DFT results

Formula; Space group; Case; Method; Remark; Result
K3Ca2PtO6; C2/m; -; DFT-r2SCAN; -; "average Bader volume per K atom 17.8 Å3; average Bader volume per Ca atom 11.7 Å3; average Bader volume per Pt atom 12.7 Å3; average Bader volume per O atom 14.5 Å3"
wurtzite GaN; P63mc; missing Ga atom; DFT-HSE06; -; "M_tot (q = -1) 2 μ_B; M_tot (q = -2) 1 μ_B; M_tot (q = -3) 0 μ_B"
C17H10Br2F2N6; P21/m; -; r²SCAN+rVV10; -; ΔE_f -0.02 eV atom⁻¹
Ag2Sc2TiS6; P-31m; -; DFT-r2SCAN; -; "principal component of the electric field gradient at the silver site -0.81 ×10²¹ V/m²; η of the EFG at Ag 0.00; principal component of the electric field gradient at the scandium site -0.115 ×10²¹ V/m²; η of the EFG at Sc 0.00; abs(C_Q) for Sc 0.613 MHz; highest nuclear quadrupole resonance frequency of scandium 0.131 MHz"
CoMn2TiO6; R3; -; r²SCAN+U shifted to the HSE06 gap; -; "refractive index in the long-wavelength limit 2.64; high-frequency dielectric constant 6.95; refractive index at 589 nm 3.15; optical anisotropy Δn in the long-wavelength limit 0.096; 589 nm birefringence 0.124; photon energy at which the direct absorption coefficient reaches 1 μm⁻¹ 1.84 eV"
Ni5AuZn6; Cmmm; -; DFT-r2SCAN; -; B_0 163 GPa
KAg3TiSe4; P-43m; -; GAM; without LO-TO splitting; highest-frequency Γ mode without LO–TO splitting 283 cm-1
ZrFe4Rh; F-43m; -; DFT-r2SCAN; -; "imaginary part of the interband dielectric function at 3 eV 15; imaginary part of the interband dielectric function at 5 eV 10"
Y2GeMoO8; I-4; -; DFT-HSE06; without LO-TO splitting; highest-frequency Γ mode without LO–TO splitting 917 cm-1
Ba2Mo3O10; C2/m; -; r²SCAN+rVV10; -; B_0 120 GPa
Cu4Te3S; Pmn21; -; DFT-r2SCAN; -; Fermi-level DOS including spin-orbit effects 0.69 per eV per atom
Ba2Sn2Sb2As; C2/m; -; r²SCAN+rVV10; -; "imaginary part of the interband dielectric function at 3 eV 17; imaginary part of the interband dielectric function at 5 eV 6.9"
Mg3Zr2TiN6; C2/m; hole carriers; r²SCAN + SOC; The undoped crystal's own electrons and holes change the coefficient by 10 μV/K or more up to 10¹⁸ per cm³ at 900 K, and the second set's often at heavier doping and lower temperature too. Those values hang on the gap, and on giving electrons and holes the same relaxation time. r2SCAN usually makes a gap too narrow. HSE06 gives these bands a gap of 1.72 eV; "Seebeck coefficient at 900 K and a carrier concentration of 1e+18 cm⁻³ 638 μV/K; Seebeck coefficient at 900 K and a carrier concentration of 1e+19 cm⁻³ 548 μV/K; Seebeck coefficient at 900 K and a carrier concentration of 1e+20 cm⁻³ 354 μV/K; Seebeck coefficient at 900 K and a carrier concentration of 1e+21 cm⁻³ 171 μV/K"
CdAl2S4; R-3m; constrained to the MgAl2S4 lattice; r²SCAN+D3(BJ); -; "mean distance to the closest neighbouring atom 2.260 angstrom; average distance from the Cd site to its 6 nearest neighbors 2.603 angstrom"
P6/mmm AlB2(0001) on R-3 ZnTiO3(0001); -; -; r²SCAN+rVV10; -; "shortest interatomic distance across the interface 1.88 angstrom; dipole potential step across the interface 1.17 eV"
Cu2AlTe2I; I-4m2; gap: HSE06, wavelength: 248, period: 100, width: 30, height: 150; an index that was given by hand; with an index that was given by hand; "WGP extinction ratio at 248 nm 59.7 dB; wire-grid transmittance T at λ = 248 nm 41 %; film n at 248 nm 2.77; extinction coefficient κ of the film at a wavelength of 248 nm 1.63"
botallackite (Cu2(OH)3Cl); -; (20-1) surface plane, 2 O termination above H; r²SCAN+rVV10; -; O surface-atom displacement along the outward normal, referenced to the slab center -0.02 angstrom
NiMn2V3(PO4)6; R3; -; DFT-HSE06; -; computed E_g (direct) 2.49 eV
K2AuP; Cmcm; Sr on the K site, optimal growth conditions for forming the defect; r²SCAN+rVV10 with HSE06 band edges; -; defect formation energy E^f for a mid-gap Fermi level 0.23 eV
cubic Hf3N4; I-43d; -; MS2; -; ΔE_f -1.64 eV atom⁻¹
LiY6In5; Cmmm; -; DFT-r2SCAN; -; "nearest-neighbour bond length d(Y–In) 3.14 angstrom; nearest-neighbour bond length d(Li–Y) 3.25 angstrom"
Zr3Ir2PdZn2Al; Amm2; -; DFT-r2SCAN; -; B_0 158 GPa
RbNaYCl5; C2/c; -; r²SCAN+rVV10 shifted to the HSE06 gap; -; "photon energy at which the direct absorption coefficient reaches 1 μm⁻¹ 6.44 eV; computed excess of the optical onset over the energy gap 0.18 eV; photon energy at which the direct absorption coefficient reaches 10 μm⁻¹ 6.65 eV; optical absorption coefficient for vertical transitions at a wavelength of 589 nm 0.00 per μm; maximum theoretical PV efficiency for a 0.5-micrometer-thick absorber (direct absorption only) 0.0 %"
ScNb3C2P2; P3m1; -; SG4; -; mean density of states in a window of roughly ±0.2 eV centred on E_F 0.232 states/eV per atom
Hf3Cu2Ga4; C2/m; -; DFT-r2SCAN; -; "real part ε_1 of the complex permittivity for 633 nm light 3.8; imaginary part of the dielectric function at 633 nm 18"
MgHfPd2; Cmmm; -; r²SCAN+rVV10; -; volume 17.2 A^3/atom
In7AlAs8; F-43m; As on In's site, site 4a at 0 0 0, in the growth that favours it most; r²SCAN+rVV10 with HSE06 band edges; further charges may be stable; defect formation energy E^f for a mid-gap Fermi level 1.00 eV
Ti4SnSb3; P63/mmc; -; DFT-r2SCAN; -; "shear modulus μ 48 GPa; elastic modulus (E) 123 GPa"
MgInAlTe4; I-4; N on Te's site, in the growth that favours it most; r²SCAN+rVV10 with HSE06 band edges; further charges may be stable; defect formation energy E^f for a mid-gap Fermi level 3.28 eV
Rb2BaCdBi2; Pmc21; -; r²SCAN+rVV10; -; "energy above hull (E_hull) 0.0 meV atom⁻¹; E_coh per atom 2.41 eV atom⁻¹; ρ 5.98 g/cm^3; formation enthalpy with spin-orbit coupling -0.688 eV atom⁻¹"
La2Hf3O9; C2/c; -; DFT-HSE06; -; computed energy gap 5.87 eV
NdFe4B4; P42/n; -; DFT-r2SCAN; -; "shear modulus μ 112 GPa; elastic modulus (E) 272 GPa; Poisson coefficient 0.21; ρ 6.98 g/cm^3; bulk modulus 158 GPa; A_U 0.25"